Simulation summary

1. InGa₃P₂Sb₂ in P4̄m2: DFT-r2SCAN unit cell volume 206.1 Å³, number of formula units Z 1, volume per atom 25.76 Å³